monoclinic CaZn₃O₄ (calcium zinc oxide) in Cm, No. 8, Zn-on-Ca antisite (Zn_Ca), growth conditions most conducive to defect formation / r²SCAN with HSE06 band edges (remark: Its formation energy is below zero at every Fermi level, so either the crystal takes up this defect in bulk, or a competing phase that would limit it isn't listed) / midgap formation energy -1.00 eV
tetragonal ordered Cd₀.₇₅Zn₀.₂₅Te in I4̄2m, No. 121, Te-site F (F_Te), growth conditions most conducive to defect formation / r²SCAN+rVV10 with HSE06 band edges / midgap formation energy 1.56 eV
Ag2Mo2O7 in P-1, Mo vacancy, site 2i at 0.33 0.32 0.75, in equilibrium with the phases into which the crystal would decompose / r²SCAN with HSE06 band edges (remark: further charges may be stable) / midgap formation energy 3.71 eV
half-Heusler ScAuSn, Sc-on-Au antisite (Sc_Au), growth conditions most conducive to defect formation / r²SCAN with HSE06 band edges (remark: further charges may be stable) / midgap formation energy 3.62 eV
orthorhombic KCuS (potassium copper sulfide) in Pnma, No. 62, K interstitial (Kᵢ), growth conditions most conducive to defect formation / r²SCAN+rVV10 with HSE06 band edges / midgap formation energy 0.94 eV
sulvanite Cu₃VS₄, vanadium-on-Cu antisite, growth conditions most conducive to defect formation / r²SCAN with HSE06 band edges / midgap formation energy 1.45 eV
rhombohedral Cu₄Zr₇S₁₆ (copper zirconium sulfide) in R3m, No. 160, Cu-on-Zr antisite (Cu_Zr), 9b site (0.17, 0.83, 0.89), under growth conditions most favorable to the defect / r²SCAN with HSE06 band edges (remark: further charges may be stable) / midgap formation energy 1.57 eV
tetragonal Mg₂SnSiP₄ in I4̄, No. 82, Mg-site Li (Li_Mg), Wyckoff position 2c at (0, 0.5, 0.25), growth conditions giving the defect its lowest formation energy / r²SCAN with HSE06 band edges (remark: further charges may be stable) / midgap formation energy 0.65 eV